First-principles data

Crystal  Symmetry  Method  Remark  Result
Ba1 Bi1 Fe1 O6 Sr1  F-43m, #216  DFT (PBE)  not the ground state  unit cell volume 583.7 Å³; number of formula units Z 4
Be1 O2 Rb2  I4/mmm, #139  SCAN+rVV10  -  unit cell volume 203.2 Å³; number of atoms in the cell 10
Gd2O3  Pnma  r2SCAN meta-GGA  -  volume of the unit cell 270.6 Å³; number of atoms in the cell 20
Cd3 Hg1 S4  Pm, #6  Stillinger-Weber (force field)  -  volume of the conventional unit cell 199.3 Å³; number of atoms in the cell 8
Ca1 Lu2 O6 Sn1  P-1, #2  DFT (PBE)  -  unit-cell volume (20 atoms) 284.2 Å³
C  P43212  r2SCAN meta-GGA  -  cell volume 67.47 Å³; number of atoms in the cell 12
CdI2-type HfTe2  -  r2SCANh  -  cell volume (3 atoms) 97.62 Å³
Ag1 Al1 Te2  R-3m, #166  PET-OMat-S+D3(BJ) (machine-learned potential)  -  cell volume V (hexagonal axes, 12 atoms) 349.1 Å³
W2GeSi  P-6m2  DFT (PBEsol)  -  volume of the unit cell (4 atoms) 60.52 Å³
Nb1 O5 Ta1  P2/m, #10  MACE-MPA-0 (machine-learned potential)  doubtful: it relaxed to a cell whose proportions differ from the given one's by over 8%  volume of the conventional unit cell (14 atoms) 245.1 Å³; volume per atom 17.51 Å³
Al3 Nb2  C2/m, #12  PET-OMat-S (machine-learned potential)  -  cell volume 168.4 Å³; number of atoms in the cell 10
ScInN2  Pmc21  HSE06 hybrid DFT  -  cell volume V 118.7 Å³; number of formula units Z 2
Au1 Fe1 Se2  Amm2, #38  DFT (PBEsol)  -  volume of the unit cell (24 atoms) 518.4 Å³
Ga1 P1  P42/mnm, #136  DFT (PBEsol)  -  unit cell volume 169.9 Å³; number of atoms in the cell 8
Al9 Ir3 Mo7 Pt3 W2  P1, #1  PET-OMAD-S (machine-learned potential)  -  unit cell volume (Z = 1) 355.4 Å³
BaSrCa2Zr2Ti2O12  R3m  rigid-ion Morse (force field)  -  conventional cell volume (hexagonal axes) 786.9 Å³; number of formula units Z 3
In1 N3 Y2  P-3m1, #164  PBE+D3(BJ)-ATM  -  conventional cell volume (6 atoms) 83.19 Å³; volume per atom 13.86 Å³
Zr6AgIn5  Cmmm  r2SCAN meta-GGA  -  unit cell volume 517.7 Å³; number of atoms in the cell 24
Cd1 Te4 Zn3  P-43m, #215  PBE+D3  -  cell volume 239.9 Å³; number of formula units Z 1; volume per atom 29.99 Å³
Au3 Rb1 Zn4  P4/mmm, #123  r2SCAN meta-GGA  -  unit-cell volume (8 atoms) 169.4 Å³
Ge3 Si1  R3m, #160  DFT (PBE)  -  volume of the conventional unit cell (hexagonal axes) 275.7 Å³; number of formula units Z 3
Cd1 Hf1 Ta1  P4/nmm, #129  HSE12  -  unit cell volume (6 atoms) 123.4 Å³
Mo3 Ti1  P4/nmm, #129  N12  -  unit cell volume 123.5 Å³; number of atoms in the cell 8
CeCd(AsO4)2  I-4m2  r2SCAN meta-GGA  -  unit cell volume (Z = 2) 320.9 Å³; volume per atom 13.37 Å³
Ca1 S3 Ti1  P1, #1  r2SCAN meta-GGA  -  cell volume (10 atoms) 235.1 Å³; volume per atom 23.51 Å³
Ca(OH)2·5H2O  P1  r2SCAN+D3  -  unit cell volume 143.4 Å³; number of formula units Z 1; volume per atom 7.170 Å³
CsCd4P2As  P4/mmm  DFT-LDA  -  unit-cell volume (8 atoms) 200.5 Å³; volume per atom 25.06 Å³
YbAg5  F-43m  r2SCAN meta-GGA  -  volume of the conventional unit cell (24 atoms) 471.8 Å³
Co7 In1  Fm-3m, #225  DFT-LDA  -  volume of the unit cell (Z = 4) 353.6 Å³; volume per atom 11.05 Å³
O5 Si1 Sn1 Zn1  Pnma, #62  r2SCAN+rVV10  -  unit-cell volume (32 atoms) 395.5 Å³
Ba2 Mg1 Sb2  Ibam, #72  DFT (PBE)  -  volume of the unit cell 765.0 Å³; number of atoms in the cell 20
Ba3FeBi2O9  P-3m1  HISS  -  volume of the unit cell 217.9 Å³; number of atoms in the cell 15